Calculated properties

Q: What does r2SCAN+U give for NaTlNpF6 (P-31c, no. 163)?
A: The hull distance is 66 meV/atom and the ρ_calc is 5.32 g/cm^3.